According to hybrid DFT (HSE06), NbNiLiO4 (P4122) has a volume of the conventional unit cell of 307.7 Å³ and a number of atoms in the cell of 28.